Computed values

[r2SCAN+U] Co3(C2O4)(SeO3)2 (space group C2/m): total magnetic moment per atom = 0.00 μ_B/atom
[r2SCAN+U+rVV10] CuCdCl4 (space group C2/c): total magnetic moment per atom = 0.00 μ_B/atom
[r2SCAN+U] Li2Mg9HfW4O24 (space group R3): total magnetic moment per atom = 0.00 μ_B/atom
[r2SCAN+U] CsBa2Cr2F11 (space group I4/mmm): total magnetic moment per atom = 0.00 μ_B/atom
[r2SCAN+U+rVV10] BiFe3O6 (space group C2/c): total magnetic moment per atom = 0.00 μ_B/atom
[DFT (PBEsol)] FePdNi3 (space group Cmcm): total magnetic moment per atom = 1.03 μ_B/atom
[HSE06 hybrid DFT] AuCrO2 (space group Cmcm): total magnetic moment per atom = 0.00 μ_B/atom
[r2SCAN+U+rVV10] TlMgFeCl5 (space group C2/c): total magnetic moment per atom = 0.00 μ_B/atom
[r2SCAN+U] Ba2SrCo2O6 (space group R-3m): total magnetic moment per atom = 0.00 μ_B/atom
[r2SCAN meta-GGA] delta-YH2 (space group Fm-3m): total magnetic moment per atom = 0.00 μ_B/atom
[r2SCAN+U] Y2Mn2O5 (space group Pnnm): total magnetic moment per atom = 0.00 μ_B/atom
[r2SCAN meta-GGA] Sc4FeAl (space group C2/c): total magnetic moment per atom = 0.00 μ_B/atom
[r2SCAN+U] Sr2YFe2AlO7 (space group Ima2): total magnetic moment per atom = 0.00 μ_B/atom
[OFR2] cubic iron germanide: total magnetic moment per atom = 0.53 μ_B/atom; vs expt.: saturation moment per atom 0.5 μB (B20, bulk, field-saturated helimagnet)
[r2SCAN meta-GGA] YbFeB4 (space group Pbam): total magnetic moment per atom = 0.00 μ_B/atom
[r2SCAN+rVV10] Pd5Te3 (space group P21): total magnetic moment per atom = 0.00 μ_B/atom